First-principles data

Task: estimate the PET-OMat-S (machine-learned potential) result for K2OsBr6 (Fm-3m).
Answer: volume of the unit cell 1173 Å³, number of formula units Z 4 and volume per atom 32.58 Å³

Q: What does r²SCAN give for Na3PuV2Se6 (C2/m)?
A: The volume of the conventional unit cell (24 atoms) is 541.7 Å³.